Computed values

[PET-MAD-S 1.6 (machine-learned potential)] N2NbTi [P4/nmm]: atomic volume = 10.2 Å3/atom